DFT results

formula, symmetry, method, remark, result
LiTcAs, "P4/nmm, #129", r2SCAN meta-GGA, -, cell volume V 100.1 Å³; number of atoms in the cell 6
La₂AuI₂, "R3̄m, #166", r²SCAN+rVV10, -, cell volume V (hexagonal axes) 549.6 Å³; number of formula units Z 3; volume per atom 36.64 Å³
C₈H₆O₄, "P2₁/c, #14", r²SCAN+rVV10, -, cell volume V 326.5 Å³; number of formula units Z 2
Ga7AlP4As4, R3m, DFT (PBEsol), -, cell volume V (hexagonal axes) 1026 Å³; number of formula units Z 3
Hf₈GaN₄, "I4/m, #87", MACE-MPA-0 (machine-learned potential), -, cell volume V 398.5 Å³; number of formula units Z 2; volume per atom 15.33 Å³
As₂Te, "R3̄, #148", HSE06+D3, -, "cell volume V (hexagonal axes, Z = 18) 1282 Å³"
RhPt₂Ga₂, "Cmmm, #65", PET-OMat-S (machine-learned potential), -, cell volume V (10 atoms) 152.5 Å³; volume per atom 15.25 Å³
FeCoNi, "I4mm, #107", DFT (PBE), -, cell volume V 68.31 Å³; number of formula units Z 2
Zr₄GeC₃, "P6₃/mmc, #194", r2SCAN meta-GGA, -, cell volume V (16 atoms) 237.4 Å³
BaYCa₂Pt, "P4/mmm, #123", r²SCAN-L, -, cell volume V (Z = 1) 184.5 Å³
ZnGeN2, R3m, PBE+D3, -, "cell volume V (hexagonal axes, Z = 3) 143.1 Å³"
C₂SiN₄, "Cc, #9", MACE-MPA-0 (machine-learned potential), -, cell volume V 214.5 Å³; number of formula units Z 4
Ir₂C, "Pnnm, #58", DFT (PBEsol), -, cell volume V (Z = 2) 71.31 Å³
rocksalt potassium bromide, "Fm3̄m, #225", PET-OMAD-S (machine-learned potential), -, cell volume V 280.9 Å³; number of formula units Z 4
Mn2Rh3As, P-3m1, vdW-DF-C09, -, cell volume V 83.01 Å³; number of formula units Z 1
MnFeAl₂, "P4/mmm, #123", PET-OMat-S (machine-learned potential), -, cell volume V (4 atoms) 49.40 Å³
Nb₂WMo₃S₆Se₆, "P6̄2m, #189", GFN1-xTB (tight binding), doubtful: it relaxed to a cell whose proportions differ from the given one's by over 8%, cell volume V 321.3 Å³; number of atoms in the cell 18
monazite europium(III) phosphate, -, r2SCAN meta-GGA, -, cell volume V 285.4 Å³; number of formula units Z 4
Ba₂NiZn, "R3m, #160", r²SCAN+rVV10, -, "cell volume V (hexagonal axes, Z = 3) 415.3 Å³; volume per atom 34.61 Å³"
tetragonal LaBiOS₂, -, r²SCAN+rVV10, -, cell volume V 227.1 Å³; number of atoms in the cell 10
LuOBr, R-3m, DFT (PBE), -, "cell volume V (hexagonal axes, Z = 6) 401.9 Å³; volume per atom 22.33 Å³"
W₂IrPt, "Pmm2, #25", PET-OMAD-S (machine-learned potential), -, cell volume V 59.51 Å³; number of formula units Z 1
Pd2PtAu2, R-3m, r2SCAN meta-GGA, -, "cell volume V (hexagonal axes, 15 atoms) 240.3 Å³; volume per atom 16.02 Å³"
Mg₂ZnCd₅O₈, "Cm, #8", MACE-MPA-0 (machine-learned potential), -, cell volume V 482.0 Å³; number of formula units Z 2